[r2SCAN+U] AgCrO8S2 (space group C2/m, no. 12): net magnetic moment μ = 0.0 μ_B/atom
[r2SCAN] O2ScY (space group R-3m, no. 166): Drude plasma frequency = 1.27 eV, rms band velocity at the Fermi level = 2.68 ×10⁵ m/s, ρλ = 90.1 ×10⁻¹⁶ Ω m², plasma frequency along the direction where it is lowest = 0.64 eV, maximum Drude plasma frequency = 1.50 eV, electrical resistivity times electron mean free path (ρ·λ) for transport along the best axis = 67.6 ×10⁻¹⁶ Ω m²
[MACE-MPA-0 (machine-learned potential)] LuZn6Zr (space group P-6m2, no. 187): formation energy from the elements = -0.3 eV per atom
[r2SCAN] HfTi2Ir (space group Immm): magnitude of ms(Ti) with SOC = 0.49 μB
[r2SCAN+rVV10 shifted to the HSE06 gap] K2LaSe4Sm (space group P2/m, no. 10) (remark: 4f levels left out): lowest photon energy with direct absorption coefficient α_dir ≥ 1 μm⁻¹ = 3.23 eV, calculated absorption threshold measured from the band-gap energy = 0.45 eV, lowest photon energy with direct absorption coefficient α_dir ≥ 10 μm⁻¹ = 3.41 eV, absorption coefficient at 589 nm from direct transitions = 0.00 per μm, maximum theoretical PV efficiency for a 0.5-micrometer-thick absorber (direct absorption only) = 2.5 %
[r2SCAN+rVV10] C15H18NOP (space group P21): P-site Vzz = -11.3 ×10²¹ V/m², EFG asymmetry (P) = 0.08, O-site Vzz = 17.5 ×10²¹ V/m², EFG asymmetry (O) = 0.71, O quadrupolar coupling magnitude = 10.8 MHz, highest-frequency O NQR line = 3.01 MHz
[r2SCAN] CdGe2Sm2 (space group P4/mbm, no. 127): Cd-site Vzz = -3.69 ×10²¹ V/m², EFG asymmetry (Cd) = 0.00, Ge-site Vzz = -11.3 ×10²¹ V/m², EFG asymmetry (Ge) = 0.34, Ge quadrupolar coupling magnitude = 53.6 MHz, highest-frequency Ge NQR line = 8.86 MHz
[r2SCAN+rVV10] Cr2Pd2AgAu3 (space group Fmmm): DOS within ~0.2 eV of EF = 0.459 states/eV per atom, spin polarisation near the Fermi level = 70.25 %, largest single-site spin moment (m_max) = 3.880 μB
[r2SCAN] Sc2PdAl3 (space group R-3m): frequency of the lowest Γ-point optical mode (negative values denote imaginary frequencies) = 127.7 cm-1
[HSE06] Ti2GeN (space group R-3m): frequency of the lowest Γ-point optical mode (negative values denote imaginary frequencies) = 116.5 cm-1
[r2SCAN+U] CuFeO6Pb2Sr2 (space group Pnc2, no. 30): E_above_hull = 5 meV/atom, theoretical density = 7.17 g/cm³, heat of formation with spin-orbit effects included = -1.903 eV per atom
[r2SCAN] AgNp3O12Tl4 (space group Im-3m, no. 229): volume per atom = 16 Å^3/atom